- NiPt3Cu4 [Immm]: r2SCAN ρλ figure of merit along the worst transport axis 21.9 ×10⁻¹⁶ Ω m²